Q: What does DFT-r2SCAN give for LuFeB₄ (space group Pbam) (remark: the magnetic order is undecided)?
A: The magnetic moment is 0.00 μB/atom.

Q: What does PET-MAD-S 1.6 (machine-learned potential) give for BaAgAl₂Si (space group Imm2)?
A: The volume is 22.3 Å³/atom.

Q: What does PET-OMAD-S (machine-learned potential) give for Rb₃KBe₂Pb₂ (space group Pm)?
A: The formation energy is 0.14 eV/atom.

Task: estimate the r2SCAN + SOC result for Fe₃Ni₁₂Rh (space group P4/mmm).
Answer: magnetic anisotropy constant -1.11 MJ/m³, magnetic anisotropy energy -0.081 meV per magnetic atom and spin magnetisation 1.26 T

Task: estimate the r2SCAN+rVV10 with HSE06 band edges result for a bilayer with WSSe on top of MoₓW₁₋ₓTe₂ (x = 0.75).
Answer: electron barrier from the lower sheet into the upper 0.361 eV

Q: What does DFT-r2SCAN give for LaGa₃ (space group C2/m)?
A: The colour CIELAB (L*) is 80, the colour CIELAB (a*) is 0.00, the colour CIELAB (b*) is -1 and the colour CIELAB (C*) is 1.

Q: What does DFT-r2SCAN give for Ba₂AuSn₂ (space group C2/m)?
A: The elastic constant (C46) is -2.2 GPa.

Task: estimate the r2SCAN+U result for Li6CoBr8 (space group Fm-3m).
Answer: energy above hull 7 meV/atom and density 3.76 g/cm³